With DFT-r2SCAN, we obtain for Ta3Ru5 (Pbam) a D(E_F) of 0.34 per eV per atom.
With DFT-HSE06, we obtain for the (001) surface of Ca4Sn2N (I41/amd) (14.3 Å film) a work function of 3.95 eV.